RbHoSe2 (R-3m) (at 600 K) was studied in r²SCAN+rVV10, where its lattice contribution to the thermal conductivity equals 1.6 W m⁻¹ K⁻¹, its isotope-pure lattice thermal conductivity (LTC) equals 1.6 W m⁻¹ K⁻¹, its lattice thermal conductivity at a crystallite size of 100 nm equals 1.4 W m⁻¹ K⁻¹, its lattice thermal diffusivity (D_lat) equals 1.2 mm²/s, its ρc_v equals 1.39 MJ/(m³ K) and its heat-capacity-weighted relative anharmonic linewidth (% of phonon frequency) equals 2.8.
Within r²SCAN+rVV10, GeSe₃ (P2₁/c) is found to have an enthalpy of formation of -0.2 eV atom⁻¹.
Cu₃Pt₁₂Ni (P4/mmm) was studied in DFT (r2SCAN), where its absolute local spin moment on Ni including SOC equals 1.02 μB.
Pb₃BeS₄ (I4̄2m) was studied in vdW-DF2, where its mean atomic volume equals 31 Å^3/atom.